First-principles data

[r2SCAN, harmonic] hexagonal ReB2: high-to-low edge ratio of the lowest-lying vibrational band gap at the r2SCAN level (1 if no gap opens) = 1.73, r2SCAN ZPE = 93.9 meV per atom, r2SCAN phonon entropy S_ph(298 K) = 38.1 J/(mol K)